Bi2PdZrO6 [C2], Bi on Pd's site, in the growth that favours it most; r²SCAN with HSE06 band edges (remark: further charges may be stable); formation energy with the Fermi level at midgap 0.98 eV
Aurivillius-phase CaBi<sub>2</sub>Ta<sub>2</sub>O<sub>9</sub> [Cmc2<sub>1</sub>], substitutional Sn on the Bi site, growth conditions giving the lowest defect formation energy; r²SCAN with HSE06 band edges; formation energy with the Fermi level at midgap 1.19 eV
CaBi<sub>2</sub>O<sub>4</sub> [C2/c], O monovacancy, 8f site at (0.1, 0.06, 0.28), most favorable growth conditions for the defect; r²SCAN with HSE06 band edges (remark: further charges may be stable); formation energy with the Fermi level at midgap 0.62 eV
MgSe<sub>2</sub>O<sub>5</sub> [Pbcn], substitutional F on the O site, 8d (0.19, 0.21, 0.16), at the defect's most favourable chemical potentials; r²SCAN with HSE06 band edges; formation energy with the Fermi level at midgap 1.51 eV
Ba2MgAs2 [Cmc21], interstitial Ba, in the growth that favours it most; r²SCAN+rVV10 with HSE06 band edges (remark: further charges may be stable); formation energy with the Fermi level at midgap 1.18 eV
CaZn3O4 [Cm], Ni on Zn's site, site 2a at 0.24 0 0.89, in the growth that favours it most; r²SCAN with HSE06 band edges (remark: further charges may be stable); formation energy with the Fermi level at midgap 0.60 eV
ordered Mg<sub>0.5</sub>Hg<sub>0.5</sub>S [P3m1], interstitial H, growth conditions giving the lowest defect formation energy; r²SCAN with HSE06 band edges; formation energy with the Fermi level at midgap 0.93 eV
Sr(SCN)<sub>2</sub> [C2/c], S self-interstitial, in equilibrium with the competing phases the host would decompose into; r²SCAN with HSE06 band edges; formation energy with the Fermi level at midgap 1.53 eV
ZrSnS<sub>3</sub> [Pnma], substitutional Al on the Zr site, growth conditions giving the lowest defect formation energy; r²SCAN+rVV10 with HSE06 band edges; formation energy with the Fermi level at midgap 0.52 eV
AgAuTeSe<sub>3</sub> [P2<sub>1</sub>/m], substitutional Cl on the Se site, 2e site at (0.4, 0.25, 0.35), most favorable growth conditions for the defect; r²SCAN+rVV10 with HSE06 band edges (remark: further charges may be stable); formation energy with the Fermi level at midgap 1.17 eV
Cs<sub>2</sub>Ac<sub>2</sub>ZrSe<sub>6</sub> [C2/m], substitutional Ba on the Cs site, growth conditions giving the lowest defect formation energy; r²SCAN+rVV10 with HSE06 band edges (remark: further charges may be stable); formation energy with the Fermi level at midgap 0.41 eV
1T-TiS<sub>2</sub> [P-3m1], substitutional Tm on the Ti site, growth conditions giving the lowest defect formation energy; r²SCAN+rVV10 with HSE06 band edges (remark: further charges may be stable); formation energy with the Fermi level at midgap 1.21 eV
Cd<sub>2</sub>GeSiP<sub>4</sub> [I-4], substitutional O on the P site, growth conditions giving the lowest defect formation energy; r²SCAN with HSE06 band edges; formation energy with the Fermi level at midgap 2.26 eV
LaNb7O12 [P21/c], La vacancy, in the growth that favours it most; r²SCAN with HSE06 band edges (remark: further charges may be stable); formation energy with the Fermi level at midgap 1.44 eV
AgI<sub>3</sub>O<sub>8</sub> [Pnc2], interstitial Li, in equilibrium with the competing phases the host would decompose into; r²SCAN with HSE06 band edges (remark: further charges may be stable); formation energy with the Fermi level at midgap 1.43 eV
Ga<sub>2</sub>TeS<sub>2</sub> [I4<sub>1</sub>md], S antisite on the Te site, growth conditions giving the lowest defect formation energy; r²SCAN+rVV10 with HSE06 band edges (remark: further charges may be stable); formation energy with the Fermi level at midgap 0.27 eV